Calculated properties

| compound | space group | functional | result |
|---|---|---|---|
| ZnScCrS4 | Imma, no. 74 | r2SCAN shifted to the HSE06 gap | n (E ∥ a, λ = 589 nm) 2.95; refractive index n along [010] at λ = 589 nm 2.98; n (E ∥ c, λ = 589 nm) 2.94 |
| InSb3Te6 | P21/m, no. 11 | r2SCAN+rVV10 shifted to the HSE06 gap | principal refractive index at 589 nm (12° from a) 5.09; n(589 nm) at 39° from c 4.76; refractive index n along [010] at λ = 589 nm 5.54 |
| KNa2SbBr6 | R3 | r2SCAN shifted to the HSE06 gap+SOC | n(E ⊥ c) at 589 nm 2.06; n (E ∥ c, λ = 589 nm) 2.04 |
| C7H4AsF7N4S3 | P-1, no. 2 | r2SCAN+rVV10 shifted to the HSE06 gap | RI at 589 nm (vibration direction 13° from b) 1.57; refractive index at 589 nm nearly normal to the bc plane 2.13; n(589 nm) at 10° from c 2.47 |
| C6H8Cl4N4Pd | P21/c, no. 14 | r2SCAN+rVV10 shifted to the HSE06 gap | n(589 nm) at 31° from c 1.64; refractive index n along [010] at λ = 589 nm 1.96; principal refractive index at 589 nm (52° from a) 2.07 |
| Li2CoBr4 | P2/m | r2SCAN+U shifted to the HSE06 gap | n(589 nm) at 48° from c 1.90; principal refractive index at 589 nm (29° from a) 1.92; refractive index n along [010] at λ = 589 nm 1.93 |
| K3CeSm3S8 | R-3m, no. 166 | r2SCAN+rVV10 shifted to the HSE06 gap | n(E ⊥ c) at 589 nm 2.37; n (E ∥ c, λ = 589 nm) 2.12 |
| FeMoF5 | C2/c, no. 15 | r2SCAN+U shifted to the HSE06 gap | n(589 nm) at 4° from c 1.55; refractive index at 589 nm nearly normal to the bc plane 1.58; refractive index n along [010] at λ = 589 nm 1.59 |
| NpI3 | Cmcm | r2SCAN+rVV10 shifted to the HSE06 gap | n (E ∥ a, λ = 589 nm) 2.53; refractive index n along [010] at λ = 589 nm 2.29; n (E ∥ c, λ = 589 nm) 2.41 |
| FrMgVF6 | Imma | r2SCAN+U shifted to the HSE06 gap | n (E ∥ a, λ = 589 nm) 1.52; refractive index n along [010] at λ = 589 nm 1.50; n (E ∥ c, λ = 589 nm) 1.52 |
| MgCr2HfS6 | R3, no. 146 | r2SCAN shifted to the HSE06 gap | n(E ⊥ c) at 589 nm 3.36; n (E ∥ c, λ = 589 nm) 4.31 |
| Li4Sm3YSe8 | R-3m | r2SCAN shifted to the HSE06 gap | n(E ⊥ c) at 589 nm 2.73; n (E ∥ c, λ = 589 nm) 2.58 |